Pd14CuGa (space group Amm2, No. 38) by DFT (r2SCAN) => field gradient Vzz (Cu) 2.54 ×10²¹ V/m², field gradient's asymmetry (Cu) 0.01, quadrupole coupling size (Cu) 13.5 MHz, highest NQR line (Cu) 6.75 MHz, field gradient Vzz (Ga) -2.62 ×10²¹ V/m², field gradient's asymmetry (Ga) 0.40
α-AgF2 (space group Pbca) by DFT (r2SCAN) => largest altermagnetic splitting 0.17 eV, mean altermagnetic splitting 0.032 eV, lead of the best altermagnetic order over the best other 0.9 meV per magnetic atom
ordered Ba1.5Sr0.5YbReO6 (space group Cm, No. 8) by DFT (r2SCAN) => plasma frequency 1.06 eV, rms Fermi velocity 1.14 ×10⁵ m/s, resistivity times mean free path 54.6 ×10⁻¹⁶ Ω m², lowest plasma frequency 1.02 eV, highest plasma frequency 1.09 eV, resistivity times mean free path along best axis 51.3 ×10⁻¹⁶ Ω m²
Ta2GeC (space group R3m, No. 160) by DFT (r2SCAN) => formation energy -0.50 eV/atom
Ag2GeSbTe4 (space group P2/m) by r2SCAN+rVV10 => elastic constant (C11) 100 GPa, elastic constant (C12) 38.9 GPa, elastic constant (C13) 48.7 GPa, elastic constant (C22) 99.4 GPa, elastic constant (C23) 48.8 GPa, elastic constant (C33) 83.2 GPa
Ti4Pd (space group I4/mmm, No. 139) by DFT (r2SCAN) => resistivity times mean free path along worst axis 19.6 ×10⁻¹⁶ Ω m²
cubic CoSi(110) grown on orthorhombic SnS(100) by r2SCAN+rVV10 (remark: this method failed a lab check: work of separation) => work of separation 0.77 J/m²
NiTi3Te6 (space group R-3, No. 148) by DFT (r2SCAN) => states at Fermi level with spin-orbit coupling 0.42 per eV per atom
Eu2PuMoO6 (space group C2/m, No. 12) by hybrid DFT (HSE06) => sizes of the largest moments within atomic spheres (Eu) 6.54 μB, sizes of the largest moments within atomic spheres (Pu) 3.68 μB, sizes of the largest moments within atomic spheres (Mo) 1.43 μB
Ta2RhB2 (space group P4/mbm) by DFT (r2SCAN) => reflectance (450 nm) 48 %, reflectance (550 nm) 49 %, reflectance (633 nm) 50 %, reflectance (650 nm) 50 %
MgZr2 (space group R-3m, No. 166) by DFT (r2SCAN) => magnetic moment 0.00 μB/atom
LaPd2Al3 (space group P6/mmm) by DFT (r2SCAN) => reflectance (450 nm) 44 %, reflectance (550 nm) 52 %, reflectance (633 nm) 51 %, reflectance (650 nm) 51 %